Calculated properties

1. Ta2NbWB4 (Amm2): DFT-r2SCAN C11 588 GPa, C12 193 GPa, C13 157 GPa, C22 534 GPa, C23 180 GPa, C33 589 GPa
2. Ba3ScP3 (Pnma): r2SCAN+rVV10 shifted to the HSE06 gap calculated excess of the optical onset over the energy gap 0.09 eV, threshold energy for direct absorption of 10 per micrometer 2.12 eV, coefficient of direct absorption for 589 nm light 9.1 per μm, ideal PCE at 0.5 μm absorber thickness (direct transitions only) 25.9 %
3. Ta₂PdSe₄S₂ (C2/m): r2SCAN+rVV10 barycentre of the filled part of the S 3p band referenced to the Fermi energy -3.61 eV
4. TaVO₅(010) [Pnma] covered by PrH₂(111) [Fm3̄m]: r2SCAN+rVV10 d_min (film–substrate) 2.07 angstrom, interface dipole -3.35 eV
5. Ca3BiP (P21/m): r2SCAN shifted to the HSE06 gap+SOC calculated excess of the optical onset over the energy gap 0.27 eV, threshold energy for direct absorption of 10 per micrometer 1.83 eV, coefficient of direct absorption for 589 nm light 19 per μm, ideal PCE at 0.5 μm absorber thickness (direct transitions only) 19.2 %
6. K₂BaThSe₄ (P2/m): r2SCAN+rVV10 calculated Eg (direct) 2.31 eV, calculated Eg^SOC 2.23 eV
7. LaHoS3 (P21/m): DFT-r2SCAN DOS effective mass md* of the conduction band 0.49 m_e, effective DOS Nc (T = 300 K) 8.7e+18 cm^-3, energy separation to the next conduction band 0.16 eV, hole effective mass 0.80 m_e, hole density-of-states effective mass 0.79 m_e, effective density of states for holes at T = 300 K 1.8e+19 cm^-3
8. Ba₃Al₃As₅ (R3̄c), O_As defect, site 18e at 0.63 0 0.25, in the growth that favours it most: r2SCAN+rVV10 with HSE06 band edges energy of formation for net charge +1 with the electron chemical potential at the VBM 0.15 eV, energy of formation for net charge 0 with the electron chemical potential at the VBM 1.92 eV, energy of formation for net charge -1 with the electron chemical potential at the VBM 3.12 eV
9. double perovskite Sr₂InTaO₆: r2SCAN with HSE06 band edges p-type limit of EF − EV 1.76 eV, n-type pinning energy below the conduction band minimum 1.56 eV
10. LiAgPtF₆ (P3̄1c): DFT-r2SCAN Ag 4d orbital occupancy per atom 9.9, silver 4d band centre (filled states only, valence band top at zero) -0.75 eV, Pt 5d orbital occupancy per atom 7.4, platinum 5d band centre (filled states only, valence band top at zero) -4.00 eV, F 2p orbital occupancy per atom 5.6, fluorine 2p band centre (filled states only, valence band top at zero) -4.51 eV
11. BaWAs₃ (C2/m): DFT-r2SCAN softest optical mode frequency at q = 0 (negative if unstable) 46.69 cm^-1
12. Co₃Pt₅ (P4/mmm), (110) face, 5.7 Å film: HSEsol (remark: doubtful: the cells may be in different spin or electronic states, so their differences needn't come from the stated change) net magnetic moment μ 1.1 μB per atom
13. Ti₂W₂C₃ (C2/m): DFT-r2SCAN optical absorption per unit volume of a small spherical particle in water between 400 and 700 nm 12 μm²/μm³, optical absorption per unit volume of a small spherical particle in water between 700 and 1350 nm 4.2 μm²/μm³
14. AgAu₆Sn (Amm2): DFT-r2SCAN Drude plasma frequency 6.67 eV, RMS Fermi velocity 10.2 ×10⁵ m/s, interconnect figure of merit ρλ 11.8 ×10⁻¹⁶ Ω m², ωp,min 6.32 eV, max. plasma freq. 6.86 eV, figure of merit ρλ along the optimal transport axis 11.1 ×10⁻¹⁶ Ω m²
15. VWCr₃ (Cmcm): DFT-r2SCAN logarithmic derivative of the magnetic moment with respect to volume 4.34, bulk modulus (K) 163 GPa
16. Cu(100) [Fm3̄m] covered by TbMg(100) [Pm3̄m]: r2SCAN+rVV10 W_sep 2.73 J m⁻², d_min (film–substrate) 2.60 angstrom, contact potential difference Φ(TbMg) − Φ(Cu) -1.66 eV
17. C12H20O5 (C2): r2SCAN+rVV10 average volume per atom 8 Å3/atom
18. YScAlN₃ (Imm2): r2SCAN+rVV10 calculated electronic band gap 1.0 eV
19. ZrO2 (Pca21), Co on Zr's site, in the growth that favours it most: r2SCAN with HSE06 band edges energy of formation for net charge 0 with the electron chemical potential at the VBM 2.66 eV, energy of formation for net charge -1 with the electron chemical potential at the VBM 4.14 eV, energy of formation for net charge -2 with the electron chemical potential at the VBM 6.43 eV
20. B2CO5 (Cmc21): DFT-r2SCAN shear modulus μ 145 GPa, Young's modulus 344 GPa
21. Mg2Co3Ge (P63/mmc): DFT-r2SCAN dNN(Co–Co) 2.36 angstrom, closest Co–Ge contact distance 2.47 angstrom, closest Mg–Co contact distance 2.85 angstrom
22. Ba₂MgPt (R3m): r2SCAN+rVV10 C11 37.3 GPa, C12 28.2 GPa, C13 7.9 GPa, C33 21.6 GPa, C44 4.1 GPa, C14 1.7 GPa
23. Al₂₃B₅₀ (P1̄): DFT-r2SCAN dNN(B–B) 1.72 angstrom, closest Al–B contact distance 2.29 angstrom
24. RbCuZrS₃ (Cmcm): BEEF-vdW E_form -1.3 eV per atom
25. Li₂CuP₄O₁₂ (P1̄): DFT-r2SCAN energy above the convex hull 9 meV/atom, atomization energy per atom 5.11 eV per atom, density 2.90 g/cm³
26. Pr₃Si₂O₈Cl (C2/c): DFT-r2SCAN average Pr vibrational frequency ωav 136 cm^-1, average Si vibrational frequency ωav 599 cm^-1, average O vibrational frequency ωav 470 cm^-1, average Cl vibrational frequency ωav 159 cm^-1
27. CaLaNi₂In₄ (Amm2): DFT-r2SCAN L* 79, CIELAB a* (+ red, − green) -2, CIE 1976 b* coordinate 2, chroma C* 2
28. Cd₆SnO₈ (Fm3̄m): DFT-r2SCAN shear modulus μ 50.4 GPa, Young's modulus 134 GPa, Poisson's ratio 0.33, density 7.44 g/cm³, bulk modulus (K) 132 GPa, universal anisotropy index A^U 0.02
29. InAl₂Sb₃ (Imm2), +1.5% shear strain between [010] and [100]: mBJ calculated electronic band gap 1.4 eV
30. TiNbSe₄ (P2/m): GFN1-xTB (tight binding) (remark: doubtful: it relaxed to a cell whose proportions differ from the given one's by over 8%) density of states within about 0.2 eV of the Fermi energy 1.361 states/eV per atom
31. zinc-blende ZnS, vacancy-assisted diffusion of substitutional Cl on S sites, q = +1: DFT-r2SCAN (remark: this method missed its lab check) migration energy barrier for 3D percolation 2.66 eV
32. Ti₃TeO₈ (P1), electron carriers: r2SCAN+SOC Seebeck coefficient S at T = 300 K and doping concentration 1e+18 cm⁻³ -722 μV/K, Seebeck coefficient S at T = 300 K and doping concentration 1e+19 cm⁻³ -524 μV/K, Seebeck coefficient S at T = 300 K and doping concentration 1e+20 cm⁻³ -328 μV/K, Seebeck coefficient S at T = 300 K and doping concentration 1e+21 cm⁻³ -142 μV/K